Calculated properties

PbSc3 in #221 was studied in r²SCAN, where its crystal density equals 6.01 g/cm³, its decomposition energy ΔE_d (compound minus competing phases) equals 10 meV per atom, its atomization energy per atom equals 4.11 eV/atom and its total DOS at the Fermi energy equals 0.61 per eV per atom.

Mn7K7Sb3O18 in #2 was studied in r2SCAN+U, where its crystal density equals 4.55 g/cm³ and its decomposition energy ΔE_d (compound minus competing phases) equals 38 meV per atom.